{"compound": "tetragonal Ti₂WSn", "space_group": "P4/mmm", "method": "r²SCAN", "cell volume V [Å³]": 68.16, "number of atoms in the cell": 4}
{"compound": "orthorhombic La₂Co₂S₅", "space_group": "Cmc2₁", "method": "HSE06+D3", "cell volume V [Å³]": 713.2, "number of formula units Z": 4, "volume per atom [Å³]": 19.81}
{"compound": "trigonal In₃GaN₄", "space_group": "P3m1", "method": "GGA-PBEsol", "cell volume V (8 atoms) [Å³]": 115.7}
{"compound": "orthorhombic PdNi₅B₂", "space_group": "Immm", "method": "MACE-MPA-0 (machine-learned potential)", "cell volume V (16 atoms) [Å³]": 168.0}
{"compound": "orthorhombic CuSi₃P₄", "space_group": "Fmm2", "method": "r²SCAN", "cell volume V (Z = 4) [Å³]": 572.8}
{"compound": "double perovskite Sr₂YTaO₆", "method": "RPBE", "cell volume V (20 atoms) [Å³]": 295.2, "volume per atom [Å³]": 14.76}
{"compound": "rhombohedral NaBiO₂", "space_group": "R-3m", "method": "SevenNet-0 (machine-learned potential)", "cell volume V (hexagonal axes) [Å³]": 186.9, "number of atoms in the cell": 12}
{"compound": "MgPtGe", "space_group": "Pnma", "method": "GGA-PBEsol", "cell volume V (12 atoms) [Å³]": 220.8}
{"compound": "trigonal K₂AgIrH₆", "space_group": "P-3m1", "method": "rev-vdW-DF2", "cell volume V [Å³]": 150.1, "number of formula units Z": 1}
{"compound": "monoclinic C₆H₂₂N₂O₆P₂", "space_group": "P2₁/c", "method": "r2SCAN+D3(BJ)", "cell volume V (76 atoms) [Å³]": 612.6}
{"compound": "Cs2Pt3Te4", "space_group": "Fmmm", "method": "PET-OMAD-S+D3(BJ) (machine-learned potential)", "remark": "doubtful: it relaxed to a cell whose proportions differ from the given one's by over 8%", "cell volume V [Å³]": 1062, "number of formula units Z": 4}
{"compound": "Be3ZnSTeSe2", "space_group": "Cm", "method": "r2SCAN+rVV10", "cell volume V [Å³]": 302.7, "number of formula units Z": 2}
{"compound": "monoclinic YTiO₃", "space_group": "Cc", "method": "r2SCAN+U", "cell volume V (Z = 12) [Å³]": 765.6}
{"compound": "tetragonal Pt₈In₂As", "space_group": "P4/mmm", "method": "GGA-PBE", "cell volume V (11 atoms) [Å³]": 184.3, "volume per atom [Å³]": 16.75}
{"compound": "orthorhombic Ca₂Pt₅AuAl₄", "space_group": "Cmmm", "method": "PET-OMAD-S (machine-learned potential)", "cell volume V (24 atoms) [Å³]": 423.8}
{"compound": "hexagonal ScSeH", "space_group": "P-6m2", "method": "GGA-PBEsol", "cell volume V [Å³]": 40.06, "number of atoms in the cell": 3}
{"compound": "Rh3ZnGa2", "space_group": "P4/mmm", "method": "BEEF-vdW", "cell volume V [Å³]": 84.21, "number of atoms in the cell": 6}
{"compound": "hexagonal La₂YScO₆", "space_group": "P-6m2", "method": "GGA-PBEsol", "cell volume V [Å³]": 192.7, "number of atoms in the cell": 10, "volume per atom [Å³]": 19.27}
{"compound": "orthorhombic InAlPSb", "space_group": "Pmm2", "method": "r²SCAN", "cell volume V (4 atoms) [Å³]": 109.0, "volume per atom [Å³]": 27.25}
{"compound": "triclinic Be₂SnSiSbAs₃", "space_group": "P1", "method": "PET-MAD-S 1.6 (machine-learned potential)", "cell volume V [Å³]": 175.2, "number of formula units Z": 1}
{"compound": "tetragonal CaHfP", "space_group": "P4/nmm", "method": "PET-MAD-S 1.6 (machine-learned potential)", "cell volume V (Z = 2) [Å³]": 128.3, "volume per atom [Å³]": 21.38}
{"compound": "triclinic C₁₂H₈Br₂CuN₂O₅", "space_group": "P-1", "method": "r2SCAN+rVV10", "cell volume V (60 atoms) [Å³]": 667.2, "volume per atom [Å³]": 11.12}
{"compound": "MoCl3", "space_group": "R-3c", "method": "GGA-PBEsol", "remark": "not the ground state", "cell volume V (hexagonal axes, 24 atoms) [Å³]": 521.8}
{"compound": "B1 LaP", "method": "PET-OMAD-S (machine-learned potential)", "cell volume V (8 atoms) [Å³]": 215.4}
{"compound": "tetragonal Ba₂LaO₃F", "space_group": "P4/nmm", "method": "HSEsol", "cell volume V (Z = 2) [Å³]": 281.2}
{"compound": "orthorhombic Mg₂ZnO₃", "space_group": "Cmc2₁", "method": "r²SCAN", "cell volume V (Z = 4) [Å³]": 283.0}
{"compound": "monoclinic SrZrGe₂O₇", "space_group": "C2", "method": "vdW-DF3-opt2", "cell volume V [Å³]": 308.3, "number of formula units Z": 2}
{"compound": "Fe2TeO6", "space_group": "P42/mnm", "method": "r2SCAN+rVV10", "cell volume V (18 atoms) [Å³]": 192.1}
{"compound": "monoclinic Tl₂AgSbSe₄", "space_group": "C2/c", "method": "r2SCAN+rVV10", "cell volume V [Å³]": 803.5, "number of formula units Z": 4}
{"compound": "orthorhombic Lu₂CrSbO₇", "space_group": "Imma", "method": "r2SCAN+U", "cell volume V [Å³]": 513.9, "number of atoms in the cell": 44, "volume per atom [Å³]": 11.68}
{"compound": "triclinic Ge₃MoO₉", "space_group": "P1", "method": "r²SCAN", "cell volume V (13 atoms) [Å³]": 153.8}
{"compound": "triclinic C₁₆H₂₂Br₆F₂As₂Sn", "space_group": "P-1", "method": "r2SCAN+D3(BJ)", "cell volume V (Z = 1) [Å³]": 665.4}